First-principles data

Calculations on Bi2Se3 (R-3) with SevenNet-l3i5 (machine-learned potential) yield a volume of the unit cell (hexagonal axes) of 985.6 Å³ and a number of formula units Z of 6.